DFT results

Q: What does PBEsol+D3(BJ) give for Ba4K4As3P in P-43m, no. 215 (remark: doubtful: it includes the strain energy of another functional's geometry)?
A: The energy of mixing from KBaP and KBaAs in the F-43m structure is 1.024 meV/atom.